Simulation summary

compound  symmetry  theory  result
Zr$_2$CH  No. 156  r2SCAN  unit-cell volume (4 atoms) 52.88 Å³; volume per atom 13.22 Å³
K3NaSn2O6  C2/m  HSE06  unit-cell volume 340.1 Å³; number of formula units Z 2; volume per atom 14.17 Å³